Simulation summary

Boltzmann equation in r²SCAN predicts that ZrWRe2N6 (space group Amm2) (temperature: 300) (remark: without scattering by electrons) has an isotropic average of the lattice thermal conductivity at room temperature at the r2SCAN level of 55.5 W/m·K, a minimum principal component of κ_ph(300 K) from the BTE at the r²SCAN level of 23.50 W/m·K and a highest-to-lowest directional ratio of lattice thermal conductivity κ_l at room temperature obtained by solving the BTE with r2SCAN force constants of 3.06.